Computed values

Electrons in the conduction band of tungsten ditelluride in No. 187 was studied in HSE06 with spin–orbit coupling, where its Seebeck coefficient at 600 K (doping 1e+18 per cm³) equals -661 μV/K, its Seebeck coefficient at 600 K (doping 1e+19 per cm³) equals -464 μV/K, its Seebeck coefficient at 600 K (doping 1e+20 per cm³) equals -273 μV/K and its Seebeck coefficient at 600 K (doping 1e+21 per cm³) equals -108 μV/K.

Within r2SCAN with spin–orbit coupling, electrons in the conduction band of LaBiOSe<sub>2</sub> in No. 129 (remark: The undoped crystal's own electrons and holes change the coefficient by 10 μV/K or more up to 10¹⁹ per cm³ at 600 K and up to 10¹⁹ at 900 K, and the second set's often at heavier doping and lower temperature too. Those values hang on the gap, and on giving electrons and holes the same relaxation time. r2SCAN usually makes a gap too narrow. HSE06 gives these bands a gap of 0.44 eV) is found to have a Seebeck coefficient at 600 K (doping 1e+18 per cm³) of -196 μV/K, a Seebeck coefficient at 600 K (doping 1e+19 per cm³) of -281 μV/K, a Seebeck coefficient at 600 K (doping 1e+20 per cm³) of -122 μV/K and a Seebeck coefficient at 600 K (doping 1e+21 per cm³) of -44 μV/K.

Electrons in the conduction band of CaZn<sub>3</sub>O<sub>4</sub> in No. 38 was studied in r2SCAN with spin–orbit coupling, where its Seebeck coefficient at 600 K (doping 1e+18 per cm³) equals -411 μV/K, its Seebeck coefficient at 600 K (doping 1e+19 per cm³) equals -221 μV/K and its Seebeck coefficient at 600 K (doping 1e+20 per cm³) equals -76 μV/K.

Within r2SCAN with spin–orbit coupling, hole transport in La<sub>3</sub>ONS<sub>2</sub> in No. 12 is found to have a Seebeck coefficient at 600 K (doping 1e+18 per cm³) of 784 μV/K, a Seebeck coefficient at 600 K (doping 1e+19 per cm³) of 586 μV/K, a Seebeck coefficient at 600 K (doping 1e+20 per cm³) of 388 μV/K and a Seebeck coefficient at 600 K (doping 1e+21 per cm³) of 190 μV/K.

Within r2SCAN with spin–orbit coupling, holes in BaSrGeO4 in P212121 (remark: The holes are so heavy that they may hop rather than move in bands, which the calculation assumes) is found to have a Seebeck coefficient at 600 K (doping 1e+18 per cm³) of 814 μV/K, a Seebeck coefficient at 600 K (doping 1e+19 per cm³) of 615 μV/K, a Seebeck coefficient at 600 K (doping 1e+20 per cm³) of 417 μV/K and a Seebeck coefficient at 600 K (doping 1e+21 per cm³) of 222 μV/K.

Within r2SCAN with spin–orbit coupling, hole transport in chalcopyrite-ordered InGaAs<sub>2</sub> (remark: The undoped crystal's own electrons and holes change the coefficient by 10 μV/K or more up to 10¹⁸ per cm³ at 600 K and up to 10¹⁹ at 900 K, and the second set's often at heavier doping and lower temperature too. Those values, of which some even have their sign reversed, hang on the gap, and on giving electrons and holes the same relaxation time. r2SCAN usually makes a gap too narrow. HSE06 gives these bands a gap of 0.80 eV) is found to have a Seebeck coefficient at 600 K (doping 1e+18 per cm³) of 498 μV/K, a Seebeck coefficient at 600 K (doping 1e+19 per cm³) of 357 μV/K, a Seebeck coefficient at 600 K (doping 1e+20 per cm³) of 183 μV/K and a Seebeck coefficient at 600 K (doping 1e+21 per cm³) of 76 μV/K.

Hole transport in AgPb<sub>2</sub>Br<sub>5</sub> in No. 15 was studied in r2SCAN with spin–orbit coupling, where its Seebeck coefficient at 600 K (doping 1e+18 per cm³) equals 615 μV/K, its Seebeck coefficient at 600 K (doping 1e+19 per cm³) equals 417 μV/K, its Seebeck coefficient at 600 K (doping 1e+20 per cm³) equals 219 μV/K and its Seebeck coefficient at 600 K (doping 1e+21 per cm³) equals 53 μV/K.

Within r2SCAN with spin–orbit coupling, hole transport in GaGeO<sub>3</sub> in No. 162 is found to have a Seebeck coefficient at 600 K (doping 1e+18 per cm³) of 696 μV/K, a Seebeck coefficient at 600 K (doping 1e+19 per cm³) of 499 μV/K, a Seebeck coefficient at 600 K (doping 1e+20 per cm³) of 306 μV/K and a Seebeck coefficient at 600 K (doping 1e+21 per cm³) of 143 μV/K.

Holes in WMo3Te2S6 in P-6m2 was studied in r2SCAN with spin–orbit coupling (remark: The undoped crystal's own electrons and holes change the coefficient by 10 μV/K or more up to 10²⁰ per cm³ at 300 K, up to 10²⁰ at 600 K and up to 10²¹ at 900 K, and the second set's often at heavier doping and lower temperature too. Those values, of which some even have their sign reversed, hang on the overlap, and on giving electrons and holes the same relaxation time. r2SCAN can close a real gap), where its Seebeck coefficient at 600 K (doping 1e+18 per cm³) equals 10 μV/K, its Seebeck coefficient at 600 K (doping 1e+19 per cm³) equals 11 μV/K, its Seebeck coefficient at 600 K (doping 1e+20 per cm³) equals 25 μV/K and its Seebeck coefficient at 600 K (doping 1e+21 per cm³) equals 31 μV/K.

Electrons in the conduction band of ZnAlAsSe in No. 160 was studied in HSE06 with spin–orbit coupling, where its Seebeck coefficient at 600 K (doping 1e+18 per cm³) equals -343 μV/K, its Seebeck coefficient at 600 K (doping 1e+19 per cm³) equals -167 μV/K and its Seebeck coefficient at 600 K (doping 1e+20 per cm³) equals -106 μV/K.

Electrons in the conduction band of Bi<sub>3</sub>ScO<sub>7</sub> in No. 20 was studied in HSE06 with spin–orbit coupling, where its Seebeck coefficient at 600 K (doping 1e+18 per cm³) equals -93 μV/K, its Seebeck coefficient at 600 K (doping 1e+19 per cm³) equals -118 μV/K, its Seebeck coefficient at 600 K (doping 1e+20 per cm³) equals -203 μV/K and its Seebeck coefficient at 600 K (doping 1e+21 per cm³) equals -80 μV/K.

Within HSE06 with spin–orbit coupling, electrons in BaSr2O3 in Immm is found to have a Seebeck coefficient at 600 K (doping 1e+18 per cm³) of -598 μV/K, a Seebeck coefficient at 600 K (doping 1e+19 per cm³) of -401 μV/K, a Seebeck coefficient at 600 K (doping 1e+20 per cm³) of -214 μV/K and a Seebeck coefficient at 600 K (doping 1e+21 per cm³) of -67 μV/K.

Within r2SCAN with spin–orbit coupling, electrons in the conduction band of GaAl<sub>2</sub>N<sub>3</sub> in No. 8 is found to have a Seebeck coefficient at 600 K (doping 1e+18 per cm³) of -418 μV/K, a Seebeck coefficient at 600 K (doping 1e+19 per cm³) of -227 μV/K and a Seebeck coefficient at 600 K (doping 1e+20 per cm³) of -78 μV/K.

Within HSE06 with spin–orbit coupling, electrons in AgAlGeSe4 in I-4 is found to have a Seebeck coefficient at 600 K (doping 1e+18 per cm³) of -545 μV/K, a Seebeck coefficient at 600 K (doping 1e+19 per cm³) of -349 μV/K, a Seebeck coefficient at 600 K (doping 1e+20 per cm³) of -174 μV/K and a Seebeck coefficient at 600 K (doping 1e+21 per cm³) of -80 μV/K.

Within r2SCAN with spin–orbit coupling, hole transport in CaRh<sub>2</sub>O<sub>4</sub> in No. 62 (remark: The undoped crystal's own electrons and holes change the coefficient by 10 μV/K or more up to 10¹⁹ per cm³ at 900 K, and the second set's often at heavier doping and lower temperature too. Those values, of which some even have their sign reversed, hang on the gap, and on giving electrons and holes the same relaxation time. r2SCAN usually makes a gap too narrow. HSE06 gives these bands a gap of 2.76 eV; The holes are so heavy that they may hop rather than move in bands, which the calculation assumes) is found to have a Seebeck coefficient at 600 K (doping 1e+18 per cm³) of 833 μV/K, a Seebeck coefficient at 600 K (doping 1e+19 per cm³) of 635 μV/K, a Seebeck coefficient at 600 K (doping 1e+20 per cm³) of 437 μV/K and a Seebeck coefficient at 600 K (doping 1e+21 per cm³) of 240 μV/K.

Hole transport in zinc nitrate in No. 148 was studied in HSE06 with spin–orbit coupling (remark: The holes are so heavy that they may hop rather than move in bands, which the calculation assumes), where its Seebeck coefficient at 600 K (doping 1e+18 per cm³) equals 820 μV/K, its Seebeck coefficient at 600 K (doping 1e+19 per cm³) equals 622 μV/K, its Seebeck coefficient at 600 K (doping 1e+20 per cm³) equals 423 μV/K and its Seebeck coefficient at 600 K (doping 1e+21 per cm³) equals 224 μV/K.

Within HSE06 with spin–orbit coupling, electrons in MgZnS2 in P-4m2 is found to have a Seebeck coefficient at 600 K (doping 1e+18 per cm³) of -398 μV/K, a Seebeck coefficient at 600 K (doping 1e+19 per cm³) of -208 μV/K and a Seebeck coefficient at 600 K (doping 1e+20 per cm³) of -68 μV/K.

Within HSE06 with spin–orbit coupling, electrons in the conduction band of RbGaH<sub>2</sub>AsO<sub>4</sub>F<sub>3</sub> in No. 15 is found to have a Seebeck coefficient at 600 K (doping 1e+18 per cm³) of -501 μV/K, a Seebeck coefficient at 600 K (doping 1e+19 per cm³) of -306 μV/K and a Seebeck coefficient at 600 K (doping 1e+20 per cm³) of -130 μV/K.

Within r2SCAN with spin–orbit coupling, electrons in the conduction band of Ba<sub>3</sub>SeS<sub>2</sub> in No. 71 is found to have a Seebeck coefficient at 600 K (doping 1e+18 per cm³) of -591 μV/K, a Seebeck coefficient at 600 K (doping 1e+19 per cm³) of -393 μV/K, a Seebeck coefficient at 600 K (doping 1e+20 per cm³) of -203 μV/K and a Seebeck coefficient at 600 K (doping 1e+21 per cm³) of -64 μV/K.

Electrons in the conduction band of Ba<sub>2</sub>PdO<sub>3</sub> in No. 71 was studied in HSE06 with spin–orbit coupling, where its Seebeck coefficient at 600 K (doping 1e+18 per cm³) equals -626 μV/K, its Seebeck coefficient at 600 K (doping 1e+19 per cm³) equals -428 μV/K, its Seebeck coefficient at 600 K (doping 1e+20 per cm³) equals -238 μV/K and its Seebeck coefficient at 600 K (doping 1e+21 per cm³) equals -84 μV/K.

Within HSE06 with spin–orbit coupling, holes in Bi3InS6 in R3m is found to have a Seebeck coefficient at 600 K (doping 1e+18 per cm³) of 554 μV/K, a Seebeck coefficient at 600 K (doping 1e+19 per cm³) of 358 μV/K, a Seebeck coefficient at 600 K (doping 1e+20 per cm³) of 178 μV/K and a Seebeck coefficient at 600 K (doping 1e+21 per cm³) of 103 μV/K.

Holes in HgBeS2 in I-42d was studied in HSE06 with spin–orbit coupling, where its Seebeck coefficient at 600 K (doping 1e+18 per cm³) equals 687 μV/K, its Seebeck coefficient at 600 K (doping 1e+19 per cm³) equals 490 μV/K, its Seebeck coefficient at 600 K (doping 1e+20 per cm³) equals 300 μV/K and its Seebeck coefficient at 600 K (doping 1e+21 per cm³) equals 141 μV/K.

Within HSE06 with spin–orbit coupling, hole transport in LaY<sub>2</sub>In<sub>3</sub>Te<sub>6</sub> in No. 12 is found to have a Seebeck coefficient at 600 K (doping 1e+18 per cm³) of 149 μV/K, a Seebeck coefficient at 600 K (doping 1e+19 per cm³) of 160 μV/K and a Seebeck coefficient at 600 K (doping 1e+20 per cm³) of 53 μV/K.

Within HSE06 with spin–orbit coupling, hole transport in BiTeO<sub>4</sub> in No. 9 is found to have a Seebeck coefficient at 600 K (doping 1e+18 per cm³) of 733 μV/K, a Seebeck coefficient at 600 K (doping 1e+19 per cm³) of 534 μV/K, a Seebeck coefficient at 600 K (doping 1e+20 per cm³) of 337 μV/K and a Seebeck coefficient at 600 K (doping 1e+21 per cm³) of 145 μV/K.